1. zircon-type holmium orthovanadate (100) surface: r2SCAN+rVV10 surface energy 0.83 J m-2
2. Ag2Sr3 (10-11) surface (R-3), Ag termination above Sr and Sr: DFT (r2SCAN) surface energy 0.46 J m-2